First-principles data

Ta3 Zn2 Zr1 [Fmm2, #42] was studied in r2SCAN, where its unit-cell volume (24 atoms) equals 415.1 Å³.
Within r2SCAN, Ba3 Cl2 O5 Sc2 [I4/mmm, #139] is found to have a unit cell volume of 437.5 Å³ and a number of atoms in the cell of 24.
Within HSE06, Li2 O6 Te1 Ti1 [Fm$\bar{3}$m, #225] is found to have a volume of the conventional unit cell of 438.3 Å³, a number of formula units Z of 4 and a volume per atom of 10.96 Å³.
Within SevenNet-l3i5 (machine-learned potential), Pt2 Ru1 V1 [P4/mmm, #123] is found to have a conventional cell volume of 57.90 Å³, a number of atoms in the cell of 4 and a volume per atom of 14.47 Å³.
ordered Mg$_{0.5}$Zn$_{0.5}$Se [P$\bar{6}$m2, #187] was studied in PBEsol, where its unit-cell volume equals 92.76 Å³ and its number of atoms in the cell equals 4.
Bi1 Li2 O6 Ta1 [Pc, #7] was studied in r2SCAN+rVV10, where its unit cell volume (40 atoms) equals 435.6 Å³.
AlB2-type WB2 [P6/mmm] was studied in HISS, where its unit cell volume equals 25.71 Å³ and its number of atoms in the cell equals 3.
Ga1 Se1 [I4/mcm, #140] was studied in HSE06+D3, where its volume of the unit cell (16 atoms) equals 374.4 Å³ and its volume per atom equals 23.40 Å³.
Within PET-MAD-S 1.6 (machine-learned potential), Ge [Ia-3] is found to have a cell volume of 339.3 Å³, a number of atoms in the cell of 16 and a volume per atom of 21.20 Å³.
Within PET-OMat-S (machine-learned potential), Al4 Ge2 La1 Ni1 [R$\bar{3}$m, #166] is found to have a unit-cell volume (hexagonal axes) of 475.9 Å³ and a number of formula units Z of 3.
TaNb6Al [Cmmm] was studied in r2SCAN, where its unit cell volume (16 atoms) equals 283.5 Å³.
Al5 As3 P2 [I$\bar{4}$m2, #119] was studied in PET-OMAD-S (machine-learned potential), where its unit-cell volume equals 437.6 Å³ and its number of formula units Z equals 2.
O5 Ta1 V1 [P4/nmm, #129] was studied in PBEsol, where its unit cell volume equals 183.8 Å³ and its number of formula units Z equals 2.
Within LAK, S2 Zr1 [Fm$\bar{3}$m, #225] is found to have a unit cell volume of 252.2 Å³ and a number of atoms in the cell of 12.
Within LDA, C4 Hf1 Nb3 [Pm$\bar{3}$m, #221] is found to have a unit cell volume of 88.57 Å³, a number of formula units Z of 1 and a volume per atom of 11.07 Å³.
Within PBE, Mn [Fm$\bar{3}$m, #225] is found to have a cell volume V (4 atoms) of 43.00 Å³ and a volume per atom of 10.75 Å³.